Simulation summary

Compound & Functional & Remark & Result \\
\hline
In₀.₃₇₅Ga₀.₆₂₅As/InP heterojunction, strained to InP (001) & HSE06 + spin-orbit coupling & - & conduction-band offset (InP minus In₀.₃₇₅Ga₀.₆₂₅As) 0.299 eV; valence-band offset (In₀.₃₇₅Ga₀.₆₂₅As minus InP) 0.484 eV; calculated bandgap of In₀.₃₇₅Ga₀.₆₂₅As 0.602 eV; calculated bandgap of InP 1.384 eV \\
AgTa0.75Sb0.25O3/K0.5Na0.5NbO3 on K0.5Na0.5NbO3(001) & a dielectric-dependent hybrid + spin-orbit coupling & this method failed a lab check: barrier for electrons & conduction-band offset (K₀.₅Na₀.₅NbO₃ minus AgTa₀.₇₅Sb₀.₂₅O₃) -0.769 eV \\
AgTa₀.₇₅Nb₀.₂₅O₃/KTa₀.₂₅Nb₀.₇₅O₃ heterojunction, strained to SrTiO₃ (001) & a dielectric-dependent hybrid + spin-orbit coupling & this method failed a lab check: barrier for electrons & conduction-band offset (KTa₀.₂₅Nb₀.₇₅O₃ minus AgTa₀.₇₅Nb₀.₂₅O₃) -0.484 eV \\
In₀.₂₅Al₀.₁₈₇₅Ga₀.₅₆₂₅As₀.₁₈₇₅P₀.₈₁₂₅/Al₀.₁₂₅Ga₀.₈₇₅As₀.₅P₀.₅ heterojunction, strained to GaAs (110) & HSE06 + spin-orbit coupling & - & conduction-band offset (Al₀.₁₂₅Ga₀.₈₇₅As₀.₅P₀.₅ minus In₀.₂₅Al₀.₁₈₇₅Ga₀.₅₆₂₅As₀.₁₈₇₅P₀.₈₁₂₅) -0.093 eV; valence-band offset (In₀.₂₅Al₀.₁₈₇₅Ga₀.₅₆₂₅As₀.₁₈₇₅P₀.₈₁₂₅ minus Al₀.₁₂₅Ga₀.₈₇₅As₀.₅P₀.₅) -0.203 eV; calculated bandgap of In₀.₂₅Al₀.₁₈₇₅Ga₀.₅₆₂₅As₀.₁₈₇₅P₀.₈₁₂₅ 2.060 eV; calculated bandgap of Al₀.₁₂₅Ga₀.₈₇₅As₀.₅P₀.₅ 1.763 eV \\
Si0.375Ge0.625/Si0.78125Ge0.21875 on Si0.75Ge0.25(001) & HSE06 + spin-orbit coupling & - & conduction-band offset (Si₀.₇₈₁₂₅Ge₀.₂₁₈₇₅ minus Si₀.₃₇₅Ge₀.₆₂₅) -0.205 eV; valence-band offset (Si₀.₃₇₅Ge₀.₆₂₅ minus Si₀.₇₈₁₂₅Ge₀.₂₁₈₇₅) 0.415 eV; calculated bandgap of Si₀.₃₇₅Ge₀.₆₂₅ 0.814 eV; calculated bandgap of Si₀.₇₈₁₂₅Ge₀.₂₁₈₇₅ 1.023 eV \\
MgS₀.₇₅Se₀.₀₆₂₅Te₀.₁₈₇₅/Zn₀.₁₂₅Mg₀.₈₇₅S₀.₉₃₇₅Te₀.₀₆₂₅ heterojunction, strained to InP (001) & HSE06 + spin-orbit coupling & - & conduction-band offset (Zn₀.₁₂₅Mg₀.₈₇₅S₀.₉₃₇₅Te₀.₀₆₂₅ minus MgS₀.₇₅Se₀.₀₆₂₅Te₀.₁₈₇₅) -0.069 eV; valence-band offset (MgS₀.₇₅Se₀.₀₆₂₅Te₀.₁₈₇₅ minus Zn₀.₁₂₅Mg₀.₈₇₅S₀.₉₃₇₅Te₀.₀₆₂₅) 0.182 eV; calculated bandgap of MgS₀.₇₅Se₀.₀₆₂₅Te₀.₁₈₇₅ 3.287 eV; calculated bandgap of Zn₀.₁₂₅Mg₀.₈₇₅S₀.₉₃₇₅Te₀.₀₆₂₅ 3.400 eV \\
Hg₀.₀₆₂₅Mg₀.₉₃₇₅S₀.₆₈₇₅Se₀.₃₁₂₅/Hg₀.₅Zn₀.₅S₀.₆₂₅Se₀.₃₇₅ heterojunction, strained to GaAs (001) & HSE06 + spin-orbit coupling & - & conduction-band offset (Hg₀.₅Zn₀.₅S₀.₆₂₅Se₀.₃₇₅ minus Hg₀.₀₆₂₅Mg₀.₉₃₇₅S₀.₆₈₇₅Se₀.₃₁₂₅) -1.272 eV; valence-band offset (Hg₀.₀₆₂₅Mg₀.₉₃₇₅S₀.₆₈₇₅Se₀.₃₁₂₅ minus Hg₀.₅Zn₀.₅S₀.₆₂₅Se₀.₃₇₅) -0.907 eV; calculated bandgap of Hg₀.₀₆₂₅Mg₀.₉₃₇₅S₀.₆₈₇₅Se₀.₃₁₂₅ 3.421 eV; calculated bandgap of Hg₀.₅Zn₀.₅S₀.₆₂₅Se₀.₃₇₅ 1.242 eV \\
In₀.₁₂₅Ga₀.₈₇₅N/In₀.₁₂₅Al₀.₈₇₅N heterojunction, strained to GaN (10−10) & HSE06 + spin-orbit coupling & - & conduction-band offset (In₀.₁₂₅Al₀.₈₇₅N minus In₀.₁₂₅Ga₀.₈₇₅N) 0.823 eV; calculated bandgap of In₀.₁₂₅Ga₀.₈₇₅N 2.769 eV; calculated bandgap of In₀.₁₂₅Al₀.₈₇₅N 4.139 eV \\
In₀.₅₆₂₅Ga₀.₄₃₇₅As/In₀.₃₁₂₅Al₀.₁₈₇₅Ga₀.₅As heterojunction, strained to In₀.₃₇₅Al₀.₆₂₅As (001) & HSE06 + spin-orbit coupling & - & conduction-band offset (In₀.₃₁₂₅Al₀.₁₈₇₅Ga₀.₅As minus In₀.₅₆₂₅Ga₀.₄₃₇₅As) 0.315 eV; valence-band offset (In₀.₅₆₂₅Ga₀.₄₃₇₅As minus In₀.₃₁₂₅Al₀.₁₈₇₅Ga₀.₅As) 0.155 eV; calculated bandgap of In₀.₅₆₂₅Ga₀.₄₃₇₅As 0.625 eV; calculated bandgap of In₀.₃₁₂₅Al₀.₁₈₇₅Ga₀.₅As 1.10 eV \\
ZnO/Mg0.125Zn0.875O on Mg0.1875Zn0.8125O(0001) & HSE06 + spin-orbit coupling & - & conduction-band offset (Mg₀.₁₂₅Zn₀.₈₇₅O minus ZnO) 0.169 eV; calculated bandgap of ZnO 2.472 eV; calculated bandgap of Mg₀.₁₂₅Zn₀.₈₇₅O 2.743 eV \\
Cd₀.₇₅Mg₀.₂₅S₀.₂₅Se₀.₇₅/Hg₀.₁₂₅Zn₀.₈₇₅Te heterojunction, strained to CdS₀.₁₂₅Se₀.₈₇₅ (001) & HSE06 + spin-orbit coupling & - & conduction-band offset (Hg₀.₁₂₅Zn₀.₈₇₅Te minus Cd₀.₇₅Mg₀.₂₅S₀.₂₅Se₀.₇₅) 0.841 eV; valence-band offset (Cd₀.₇₅Mg₀.₂₅S₀.₂₅Se₀.₇₅ minus Hg₀.₁₂₅Zn₀.₈₇₅Te) -1.161 eV; calculated bandgap of Cd₀.₇₅Mg₀.₂₅S₀.₂₅Se₀.₇₅ 1.916 eV; calculated bandgap of Hg₀.₁₂₅Zn₀.₈₇₅Te 1.596 eV \\
Ba0.5Pb0.5ZrO3/LaScO3 on Ba0.5Pb0.5ZrO3(001) & a dielectric-dependent hybrid + spin-orbit coupling & this method failed a lab check: barrier for electrons & conduction-band offset (LaScO₃ minus Ba₀.₅Pb₀.₅ZrO₃) 1.203 eV \\
In₀.₁₈₇₅Ga₀.₈₁₂₅As₀.₃₇₅Sb₀.₆₂₅/InAs heterojunction, strained to InAs (001) & HSE06 + spin-orbit coupling & - & conduction-band offset (InAs minus In₀.₁₈₇₅Ga₀.₈₁₂₅As₀.₃₇₅Sb₀.₆₂₅) -0.477 eV; valence-band offset (In₀.₁₈₇₅Ga₀.₈₁₂₅As₀.₃₇₅Sb₀.₆₂₅ minus InAs) 0.465 eV; calculated bandgap of In₀.₁₈₇₅Ga₀.₈₁₂₅As₀.₃₇₅Sb₀.₆₂₅ 0.312 eV; calculated bandgap of InAs 0.300 eV \\
Al₀.₈₁₂₅Ga₀.₁₈₇₅As/Al₀.₀₆₂₅Ga₀.₉₃₇₅As heterojunction, strained to GaAs (001) & HSE06 + spin-orbit coupling & - & conduction-band offset (Al₀.₀₆₂₅Ga₀.₉₃₇₅As minus Al₀.₈₁₂₅Ga₀.₁₈₇₅As) -0.156 eV; valence-band offset (Al₀.₈₁₂₅Ga₀.₁₈₇₅As minus Al₀.₀₆₂₅Ga₀.₉₃₇₅As) -0.438 eV; calculated bandgap of Al₀.₈₁₂₅Ga₀.₁₈₇₅As 1.97 eV; calculated bandgap of Al₀.₀₆₂₅Ga₀.₉₃₇₅As 1.37 eV \\
Zn₀.₅₆₂₅Cd₀.₄₃₇₅Te/MgTe heterojunction, strained to Zn₀.₁₈₇₅Cd₀.₈₁₂₅Te (001) & HSE06 + spin-orbit coupling & - & conduction-band offset (MgTe minus Zn₀.₅₆₂₅Cd₀.₄₃₇₅Te) 0.767 eV; valence-band offset (Zn₀.₅₆₂₅Cd₀.₄₃₇₅Te minus MgTe) 0.814 eV; calculated bandgap of Zn₀.₅₆₂₅Cd₀.₄₃₇₅Te 1.43 eV; calculated bandgap of MgTe 3.01 eV \\
Si₀.₃₇₅Ge₀.₆₂₅/Si₀.₉₀₆₂₅Sn₀.₀₉₃₇₅ heterojunction, strained to Si (001) & HSE06 + spin-orbit coupling & - & conduction-band offset (Si₀.₉₀₆₂₅Sn₀.₀₉₃₇₅ minus Si₀.₃₇₅Ge₀.₆₂₅) -0.261 eV; calculated bandgap of Si₀.₃₇₅Ge₀.₆₂₅ 0.693 eV; calculated bandgap of Si₀.₉₀₆₂₅Sn₀.₀₉₃₇₅ 0.693 eV \\